DFT results

According to r2SCAN, orthorhombic RhBiO3 (Pnma) has an effective LO phonon energy ħω_LO of 25 meV. According to r2SCAN+rVV10, SbAs2P (R3m) has a reflectivity at 450 nm of 60 %, a reflectivity at 550 nm of 58 %, a reflectivity at 633 nm of 58 % and a reflectivity at 650 nm of 58 %. At the r2SCAN level, ScZrRh6 (P63/mmc) shows a reflectivity at 450 nm of 52 %, a reflectivity at 550 nm of 57 %, a reflectivity at 633 nm of 65 % and a reflectivity at 650 nm of 66 %. At the r2SCAN shifted to the HSE06 gap level, orthorhombic MgSr2S3 (Pnma) shows a direct optical absorption onset E_onset at 1 μm⁻¹ of 3.97 eV, a calculated energy difference ΔE (absorption onset minus band gap) of 0.42 eV, a direct optical absorption onset E_onset at 10 μm⁻¹ of 4.63 eV, an α_direct at λ = 589 nm of 0.00 per μm and an ideal solar cell efficiency for a 0.5 μm thick absorber with direct absorption only of 0.1 %.